First-principles data

crystal & symmetry & functional & remark & result \\
\hline
PtGeO & Pca21 & PBEsol & - & unit cell volume 164.6 Å³; number of formula units Z 4 \\
FeMnPt3Ni & P4mm & PBEsol & not the ground state & unit cell volume 80.30 Å³; number of atoms in the cell 6 \\
PtSTe & R3m & PBE+D3(BJ) & - & unit cell volume (hexagonal axes) 183.8 Å³; number of atoms in the cell 9 \\
MgCdRh8Zn4Ge2 & I4/mmm & PET-OMat-S (machine-learned potential) & - & unit cell volume 459.6 Å³; number of formula units Z 2 \\
C4H14MnN8O6 & P-1 & r2SCAN+rVV10 & - & unit cell volume 308.2 Å³; number of formula units Z 1 \\
MgNi(OH)6 & R3 & r2SCAN+rVV10 & - & unit cell volume (hexagonal axes, 42 atoms) 296.1 Å³ \\
calcite CaCO3 & R-3c & PET-OMat-S (machine-learned potential) & - & unit cell volume (hexagonal axes) 381.3 Å³; number of atoms in the cell 30 \\
NaCd2InSe3S & Cm & HSE06 & - & unit cell volume (16 atoms) 461.2 Å³; volume per atom 28.82 Å³ \\